r2SCAN meta-GGA predicts that PdPt2Zn3Zr3 in P-62m, no. 189 has a mean Bader basin volume (Zr) of 13.9 Å³, a mean Bader basin volume (Pd) of 20.4 Å³, a mean Bader basin volume (Pt) of 24.6 Å³ and a mean Bader basin volume (Zn) of 14.9 Å³.

r²SCAN+rVV10 with HSE06 band edges predicts that monolayer SnS2 stacked on monolayer WSi2N4 has an electron barrier from the lower sheet into the upper of -1.97 eV.